Pd₆Ga₈Al (R3̄); MACE-MPA-0 (machine-learned potential); polycrystalline shear modulus in the Voigt-Reuss-Hill approximation: 35.29 GPa; Young's modulus (Voigt–Reuss–Hill average): 95.15 GPa; elastic tensor component C11: 146.1 GPa; elastic tensor component C12: 73.90 GPa; elastic tensor component C13: 77.73 GPa; elastic tensor component C33: 199.3 GPa
(110)-oriented AgBS₂ surface (I4̄2d); r2SCAN; surface energy γ: 0.2 J/m²
potassium tellurite (K₂TeO₃) (P3̄); HSE06; valence band complexity factor N_v*K* from HSE06: 1.0; smallest principal hole effective mass (HSE06): 1.69 m_e; largest principal hole effective mass (HSE06): 5.60 m_e; minimum vertical separation between the two highest valence bands near the VBM (HSE06): 0.25 eV; assured hole Fermi surface complexity factor (HSE06): 1.0; assured HSE06 hole DOS effective mass: 2.84 m_e
sodium thiocyanate (NaSCN) (Pnma); r2SCAN; vibrational free energy at 50 K: 77 meV atom⁻¹; vibrational free energy at 100 K: 73 meV atom⁻¹; vibrational free energy at 200 K: 58 meV atom⁻¹; vibrational free energy at 298 K: 34 meV atom⁻¹; vibrational free energy at 600 K: -76 meV atom⁻¹; vibrational free energy at 1000 K: -274 meV atom⁻¹
Eu₂Os₂Si₂B (C2/m); r2SCAN; average Eu Bader charge: 1.41 e; average Os Bader charge: -1.45 e; average Si Bader charge: 0.18 e; average B Bader charge: -0.28 e
P42/mnm IrO2(100) on Cm AlGa3N4(010) [wurtzite (11-20)]; r2SCAN+rVV10 with HSE06 band edges (remark: this method failed a lab check: a barrier's change between two metals on one substrate); n-type SBH: 1.96 eV; p-type SBH: 1.77 eV
Fr2SbCl5 (I4mm); r2SCAN+rVV10; average Bader volume of Fr: 41.5 Å3; average Bader volume of Sb: 23.1 Å3; average Bader volume of Cl: 33.1 Å3
P3̄1m PbSb₂O₆ (112̄0) deposited on R3̄c Al₂O₃ (011̄2), lattice match 2; r2SCAN+rVV10; separation work: 1.57 J/m²; shortest interatomic distance across the interface: 1.83 Å; dipole potential step across the interface: 0.133 eV
C₂H₁₄Mn₂N₂O₁₀P₂ (P1); r2SCAN+U+rVV10; shear modulus G: 18.2 GPa; Young's modulus: 49.2 GPa; Poisson's ratio: 0.35; crystallographic density D_x: 2.44 g/cc; bulk modulus of elasticity: 50.4 GPa; A_U: 1.3
Cd3Zn5S4Se4 (P3m1), at 4 GPa; HSE06; volume change: -5.638 %
Ba₂NpO₂N₂ (I4/mmm); r2SCAN; valence-band hole effective mass within the ab plane: 0.31 m_e
Sr2NBr (R-3m), holes; HSE06 + SOC (remark: The holes are so heavy that they may hop rather than move in bands, which the calculation assumes); maximum power factor divided by relaxation time at 300 K: 15 ×10¹⁰ W/(m K² s); maximum power factor divided by relaxation time at 600 K: 22 ×10¹⁰ W/(m K² s); maximum power factor divided by relaxation time at 900 K: 25 ×10¹⁰ W/(m K² s)
MgFe₄P₁₂ (Im3̄); r2SCAN; energy width of the spin-wave spectrum: 116 meV
γ-silver iodide; r2SCAN + SOC; intrinsic conductivity normalised by the relaxation time τ at 900 K: 0.00024 ×10¹⁸ per Ω m s
(110)-oriented Ce₃AlC surface (Pm3̄m), CeAlC-terminated, with 2 Ce beneath; r2SCAN; electron work function: 2.8 eV
ZrCoPtIn (F-43m); r2SCAN; unscreened plasma energy of the conduction electrons: 2.83 eV; lowest bulk plasmon energy: 13.90 eV; opaque-surface solar absorptance α_sol: 52 %; luminous transmittance of a 10 nm thick film: 22 %; average interband ε₂ between 800 and 2500 nm: 16
LaAlY₂Ag₄ (P4/nmm), 2:2 superlattice; PET-OMat-S (machine-learned potential); ΔH_f: -0.3 eV/atom
YNiZn₄ (Pmma); r2SCAN; unscreened plasma energy of the conduction electrons: 4.18 eV; smallest eigenvalue of the unscreened plasma frequency tensor: 2.80 eV; lowest bulk plasmon energy: 13.47 eV; plasmonic quality factor −ε_1/ε_2 at 633 nm: 0.18; opaque-surface solar absorptance α_sol: 37 %; luminous transmittance of a 10 nm thick film: 26 %
Ce₆PuCoSn₂ (Fm3̄m); r2SCAN; cerium 5d density of states at the Fermi energy per eV per cerium atom: 0.24; cerium 4f density of states at the Fermi energy per eV per cerium atom: 0.51; plutonium 6d density of states at the Fermi energy per eV per plutonium atom: 0.11; plutonium 5f density of states at the Fermi energy per eV per plutonium atom: 0.40; cobalt 3d density of states at the Fermi energy per eV per cobalt atom: 0.029; tin 5s density of states at the Fermi energy per eV per tin atom: 0.009
InGa₃Tl₄Se₈ (P3m1), under biaxial strain of -0.5% in the (0001) plane; rev-vdW-DF2; calculated energy band gap: 0.0 eV
LiHoMgWN4 (I-4); HSE06 (remark: 4f levels left out); calculated energy band gap: 3.8 eV
Hf₈AgZn₃ (P4/mmm); r2SCAN; plasma frequency ω_p: 3.43 eV; RMS Fermi velocity: 3.90 ×10⁵ m/s; λ × ρ_0: 17.5 ×10⁻¹⁶ Ω m²; ω_p,min: 1.87 eV; ħω_p (max): 3.98 eV; product of resistivity and electron mean free path along the most favourable axis: 13.1 ×10⁻¹⁶ Ω m²
Ba₄Ru₃O₁₂ (R3̄m), double counting: following, bands: r2scan, kelvin: 600; r2SCAN+DMFT at 600 K; proportion of states on the magnetic ions at the poorer edge of the DMFT band gap, defined as 0 if the gap is absent or set by a broad band: 0.00 %
Pd₃CuAl₂ (P4/mmm); r2SCAN; Pd 4d PDOS per atom integrated over occupied states: 9.4; mean energy of the filled palladium 4d states measured from the Fermi level: -3.85 eV; Cu 3d PDOS per atom integrated over occupied states: 9.8; mean energy of the filled copper 3d states measured from the Fermi level: -2.45 eV; Al 3p PDOS per atom integrated over occupied states: 2.2; mean energy of the filled aluminum 3p states measured from the Fermi level: -4.31 eV
TlCrPuO₆ (P3̄1c); r2SCAN; calculated smallest direct band-gap energy E_g,dir: 0.47 eV
Cs₂Rb₂CdSb₂ (R3̄m); HSE06; calculated energy band gap: 1.3 eV
Fr2CuO2 (I4/mmm); r2SCAN+rVV10; calculated E_g (with SOC): 0.00 eV
(001)-oriented SrCdGe surface (Pnma), Sr-terminated, with Ge beneath; r2SCAN; mean tensile surface stress (τ_11 + τ_22)/2: 1.1 N/m
lanthanum aluminum germanide (LaAlGe) (I4₁md), free carriers (electrons); HSE06 + SOC; thermopower S with 1e+18 carriers/cm³ at 600 K: 4 μV K⁻¹; thermopower S with 1e+19 carriers/cm³ at 600 K: 1 μV K⁻¹; thermopower S with 1e+20 carriers/cm³ at 600 K: -24 μV K⁻¹; thermopower S with 1e+21 carriers/cm³ at 600 K: -76 μV K⁻¹
LiCo₅Se₈ (F4̄3m); r2SCAN; μ_0M: 0.093 T; DOS spin polarization at E_F: 75 %
MgCdZn₃S₅ (R3m), (0001) in-plane biaxial strain of +2%, no out-of-plane cell relaxation; r2SCAN; low-frequency dielectric constant: 9
Pb₂Sn₃HgTe₆ (C2/m), uniaxially strained by -2.4% along [010]; r2SCAN; D(E) averaged from about 0.4 eV below to about 0.4 eV above E_F: 0.286 states/eV per atom; longitudinal stress in uniaxial tension (+) or compression (−): -1.115 GPa